Formula	Space group	Functional	Volume of the conventional unit cell (Z = 1) [Å³]	Volume per atom [Å³]
tetragonal SrCa2NP	P4/mmm, tetragonal	PBEsol	109.5	21.90
tetragonal Ca2FeSbO6	P4/mmm, tetragonal	SevenNet-0 (machine-learned potential)	124.9	12.49